First-principles data

Within r2SCAN+U, quasi-harmonic to first order, Fe2GeO4 (Fd-3m) is found to have an orientation-averaged CLTE at 300 K calculated with r²SCAN+U of 6.6 ppm/K, a mean linear thermal expansion coefficient from 300 to 1000 K calculated with r2SCAN+U of 7.9 ppm/K, an average Grüneisen parameter at 300 K (r2SCAN+U) of 1.21 and a product of volumetric thermal expansion coefficient and isothermal bulk modulus at 300 K (r2SCAN+U) of 3.59 MPa/K.